Calculated properties

ordered K0.25Na0.75CrTe2 [R-3m]
functional: r²SCAN+rVV10
unit-cell volume (hexagonal axes, 48 atoms): 1263 Å³
volume per atom: 26.32 Å³

Cd5Mg2STe6 [R3m]
functional: r2SCAN
unit-cell volume (hexagonal axes): 1396 Å³
number of formula units Z: 3
volume per atom: 33.24 Å³

Nb3Hf3CN5 [P3m1]
functional: PBE
unit-cell volume: 136.1 Å³
number of formula units Z: 1

YSiGeNbO8 [I-4m2]
functional: PBE
unit-cell volume: 283.5 Å³
number of atoms in the cell: 24

Hg2La [P6/mmm]
functional: PBEsol
unit-cell volume: 75.94 Å³
number of atoms in the cell: 3
volume per atom: 25.31 Å³

WTeO6 [I4/m]
functional: PET-OMat-S (machine-learned potential)
unit-cell volume (16 atoms): 217.1 Å³

ordered Mg0.25Zn0.75Se0.25Te0.5S0.25 [Pm]
functional: LDA
unit-cell volume: 194.2 Å³
number of atoms in the cell: 8

InGaPAs [P3m1]
functional: PBE
unit-cell volume: 201.1 Å³
number of atoms in the cell: 8